First-principles data

Task: estimate the r2SCAN shifted to the HSE06 gap result for Pb3P4O13 (P-1).
Answer: refractive index at long wavelengths 1.83, electronic permittivity 3.36, refractive index at 589 nm 1.86, birefringence at long wavelengths 0.013, birefringence at 589 nm 0.015 and Abbe number 41

Q: What does r2SCAN shifted to the HSE06 gap + spin-orbit coupling give for NaPbBrF$_2$ (P4mm)?
A: The refractive index at long wavelengths is 1.81, the electronic permittivity is 3.29, the refractive index at 589 nm is 1.87, the birefringence at long wavelengths is 0.116, the birefringence at 589 nm is 0.139 and the Abbe number is 20.

Q: What does r2SCAN give for Y$_6$C$_2$Te$_3$Se (C2/m)?
A: The plasma frequency is 2.52 eV, the rms Fermi velocity is 3.71 ×10⁵ m/s, the resistivity times mean free path is 31.7 ×10⁻¹⁶ Ω m², the lowest plasma frequency is 1.74 eV, the highest plasma frequency is 3.29 eV and the resistivity times mean free path along best axis is 18.9 ×10⁻¹⁶ Ω m².

Q: What does r2SCAN+U give for SrCo(CO$_3$)$_2$ (P$\bar{1}$)?
A: The largest spin moment within a sphere is 2.65 μB.